Simulation summary

La2CuGe3 [Pmm2] by r²SCAN → volume scaling exponent of the magnetic moment -0.53, incompressibility K 79.0 GPa
SrSiN2 [P21/c], negative charge carriers (e⁻) by HSE06 + spin-orbit coupling → maximum power factor per unit relaxation time (PF/τ) for Seebeck magnitudes ≥ 100 μV/K at 300 K 2.7 ×10¹⁰ W/(m K² s), maximum power factor per unit relaxation time (PF/τ) for Seebeck magnitudes ≥ 100 μV/K at 600 K 15 ×10¹⁰ W/(m K² s)
Sr2NiNbO6 [I4/m], double counting: following, bands: pbesol, kelvin: 1200 by PBEsol+DMFT at 1200 K, paramagnetic → DMFT gap in the paramagnetic phase 0.0 eV, ratio of the DMFT effective mass to the band mass 2.56, Sommerfeld parameter γ per f.u. in dynamical mean-field theory (DMFT) 13.8 mJ/(mol K²), largest long-time local moment (z component, paramagnetic DMFT) 0.97 Bohr magnetons, maximum root-mean-square z component of the instantaneous local moment in DMFT 1.378 Bohr magnetons
Al17O21N3 [P1], negative charge carriers (e⁻) by HSE06 + spin-orbit coupling → (S²σ/τ)_max at T = 300 K 2.6 ×10¹⁰ W/(m K² s), (S²σ/τ)_max at T = 600 K 7.1 ×10¹⁰ W/(m K² s), (S²σ/τ)_max at T = 900 K 13 ×10¹⁰ W/(m K² s)
Ti4MoIr3 [I4/mmm] by r²SCAN → second-order elastic constant C11 363 GPa, second-order elastic constant C12 163 GPa, second-order elastic constant C13 152 GPa, second-order elastic constant C33 419 GPa, second-order elastic constant C44 97.8 GPa, second-order elastic constant C66 39.4 GPa
SrTl (111) [Pm-3m] on SiO2 (101) [I-42d] by r²SCAN+rVV10 with HSE06 band edges (remark: this method failed a lab check: a barrier's change between two metals on one substrate) → barrier height ΦBn 1.94 eV, barrier height ΦBp 5.89 eV
SrNiRuGe2 [I-4m2] by r²SCAN → closest Ni–Ge contact distance 2.40 Å, closest Ru–Ge contact distance 2.40 Å, closest Sr–Ge contact distance 3.26 Å
PuI3 (plutonium triiodide) [Cmcm] by LDA+U → net magnetic moment μ 1.25 μ_B/atom
TiCoPtAl [Pmma] by LAK (remark: doubtful: the average over energy may be far from the value at the Fermi level itself, and can even change the other way) → density of states within about 0.4 eV of the Fermi energy 0.671 states/eV per atom
Ca7CdNb16O32 [Cm] by r²SCANh → net magnetic moment μ 0.00 μ_B/atom
Sc6Sb3As2Se [C2/m] by r²SCAN → second-order elastic constant C44 71.5 GPa, second-order elastic constant C55 43.1 GPa, second-order elastic constant C66 42.1 GPa, second-order elastic constant C15 12.7 GPa, second-order elastic constant C25 -9.0 GPa, second-order elastic constant C35 -7.8 GPa
Li2Cu2PuS4 [C2/m] by r²SCAN → density-of-states mass of conduction electrons 8.0 mₑ, NC (300 K) 5.7e+20 per cm³, energy difference from the first conduction band to the next with the same spin 0.05 eV, energy offset to the CBM of the other spin channel 1.47 eV, valence-band hole effective mass 1.4 mₑ, valence-band density-of-states effective mass 2.9 mₑ
CaMnNiP2 [I-4m2], (100) facet, 3.8 Å slab by PBEsol → workfunction 3.48 eV
Bi4HgSeS6 [C2/m] by r²SCAN+rVV10 → energy above the hull (EAH) 13 meV per atom, crystal binding energy relative to isolated atoms 3.08 eV/atom, mass density 7.01 g cm⁻³, formation energy with SOC -0.308 eV/atom
Ag2ZnSnTe2S2 [Fmm2], holes by r²SCAN + spin-orbit coupling (remark: The undoped crystal's own electrons and holes change the coefficient by 10 μV/K or more up to 10²⁰ per cm³ at 300 K, up to 10²⁰ at 600 K and up to 10²⁰ at 900 K, and the second set's often at heavier doping and lower temperature too. Those values hang on the overlap, and on giving electrons and holes the same relaxation time. r2SCAN can close a real gap. HSE06 gives these bands a gap of 0.24 eV) → thermopower at 600 K for a doping level of 1e+18 cm⁻³ 12 μV K⁻¹, thermopower at 600 K for a doping level of 1e+19 cm⁻³ 28 μV K⁻¹, thermopower at 600 K for a doping level of 1e+20 cm⁻³ 139 μV K⁻¹, thermopower at 600 K for a doping level of 1e+21 cm⁻³ 91 μV K⁻¹
RbKFe2S4 [C2] by r²SCAN+rVV10 → second-order elastic constant C11 35.9 GPa, second-order elastic constant C12 14.4 GPa, second-order elastic constant C13 16.0 GPa, second-order elastic constant C22 35.1 GPa, second-order elastic constant C23 8.5 GPa, second-order elastic constant C33 71.9 GPa